Computed values

* beta-O in R-3m, (0001) plane strained biaxially by +2%: HSE06+D3 crystal density 1.351 g/cm^3, lattice strain perpendicular to the (0001) planes -0.812 % [expt.: unstrained O2 (β, R-3m): density 1.495 g/cm³ (crystallographic)]